Simulation summary

Cs$_{2}$MgBr$_{4}$ (cesium magnesium bromide) in I4/mmm by r²SCAN+rVV10 → m$_{h}$ (∥ ab) 1.7 m₀, m$_{h}$* along c 13 m₀
LaTa$_{7}$O$_{19}$ (lanthanum tantalum oxide) in P$\bar{6}$c2 by r2SCAN → m$_{h}$ (∥ ab) 14 m₀, m$_{h}$* along c 6.8 m₀
CdIn$_{2}$Se$_{2}$S$_{2}$ in C2 by r²SCAN+rVV10 → hole eff. mass (a direction) 0.35 m₀, hole eff. mass (b direction) 1.1 m₀, out-of-plane hole effective mass (⊥ ab) 2.9 m₀
FeU2Se5 in C2/c, no. 15 by r2SCAN → effective mass of holes at 2° to the bc-plane normal 0.23 m₀, hole eff. mass (b direction) 0.97 m₀, hole band mass in a direction inclined at 2° to [001] 1.9 m₀
C$_{18}$H$_{36}$N$_{8}$O$_{8}$S$_{2}$ in P$\bar{1}$ by r²SCAN+rVV10 → hole eff. mass (a direction) 3.9 m₀
AgMgIrF$_{6}$ (silver magnesium iridium fluoride) in P$\bar{3}$1c by r2SCAN → m$_{h}$ (∥ ab) 8.1 m₀, m$_{h}$* along c 5.1 m₀
C$_{15}$H$_{10}$F$_{2}$O in P$\bar{1}$ by r²SCAN+rVV10 → hole eff. mass (b direction) 1.5 m₀, effective mass of holes at 6° to the bc-plane normal 30 m₀
RbBrF$_{2}$ in R$\bar{3}$m by r2SCAN → m$_{h}$ (∥ ab) 5.3 m₀, m$_{h}$* along c 6.9 m₀
rhombohedral CsGeBr$_{3}$ by r²SCAN+rVV10 → m$_{h}$ (∥ ab) 0.15 m₀, m$_{h}$* along c 0.13 m₀
Cu$_{2}$TiSe$_{3}$ (copper titanium selenide) in P2$_{1}$/m by r²SCAN+rVV10 → hole eff. mass (b direction) 0.35 m₀, valence-band hole effective mass at an angle of 19° to a 21 m₀, m* of holes at 19° from the normal to (001) 30 m₀
Tl$_{2}$GeTe$_{3}$O$_{12}$ in R$\bar{3}$m by r2SCAN → m$_{h}$ (∥ ab) 4.3 m₀, m$_{h}$* along c 2.1 m₀
C$_{22}$H$_{36}$N$_{4}$O$_{8}$ in P$\bar{1}$ by r²SCAN+rVV10 → hole band mass in a direction inclined at 6° to [001] 26 m₀